{"formula": "strontium cobaltite", "sg": "C2/c, monoclinic", "xc": "r2SCAN+U", "Co 3d orbital occupancy per atom": 6.9, "VBM-referenced center of mass of the occupied Co 3d partial DOS [eV]": -3.31, "O 2p orbital occupancy per atom": 5.0, "VBM-referenced center of mass of the occupied O 2p partial DOS [eV]": -2.31}
{"formula": "HfNb2Mn", "sg": "Immm, orthorhombic", "xc": "DFT-r2SCAN", "Hf 5d orbital occupancy per atom": 3.0, "mean energy of the filled hafnium 5d states measured from the Fermi level [eV]": -1.91, "Nb 4d orbital occupancy per atom": 4.3, "mean energy of the filled niobium 4d states measured from the Fermi level [eV]": -1.91, "Mn 3d orbital occupancy per atom": 6.0, "mean energy of the filled manganese 3d states measured from the Fermi level [eV]": -1.28}
{"formula": "Ba2InGa3Sn4", "sg": "P-4m2, tetragonal", "xc": "DFT-r2SCAN", "Sn 5p orbital occupancy per atom": 2.8, "mean energy of the filled tin 5p states measured from the Fermi level [eV]": -3.01}
{"formula": "CBTS", "sg": "P3_121, trigonal", "xc": "DFT-r2SCAN", "Sn 5p orbital occupancy per atom": 2.0, "S 3p orbital occupancy per atom": 4.9, "VBM-referenced center of mass of the occupied S 3p partial DOS [eV]": -3.56}